Calculated properties

Cu11Ga [Cmmm]; r2SCAN; resistivity times mean free path along worst axis 8.52 ×10⁻¹⁶ Ω m²
Al4P3As [P-4m2], +1.6% uniaxial strain along [100], other dimensions held; revTPSS; energy relative to the unstrained cell 2.499 meV/atom; uniaxial stress, positive in tension 2.369 GPa